With r2SCAN+U+rVV10, we obtain for Br<sub>6</sub>LiMoTl (space group P-3, no. 147) an electron effective mass in the ab plane of 6.2 mₑ and an electron effective mass along the c axis of 2.7 mₑ.

With r2SCAN+rVV10, we obtain for monoclinic CeTl<sub>2</sub>GeSe<sub>4</sub> (space group P2/m) an electron effective mass along b of 9.7 mₑ and an electron effective mass at 2° from [101] of 39 mₑ.

With r2SCAN+rVV10, we obtain for CsP<sub>5</sub> (space group Pmc2<sub>1</sub>, no. 26) an electron effective mass along the c axis of 0.55 mₑ, an effective electron mass in the a direction of 1.8 mₑ and an electron effective mass along b of 2.5 mₑ.

Calculations on PaScTe<sub>4</sub> (space group C2/m, no. 12) with r2SCAN+rVV10 yield an electron effective mass along b of 4.4 mₑ and an electron effective mass along a direction 4° from [001] of 18 mₑ.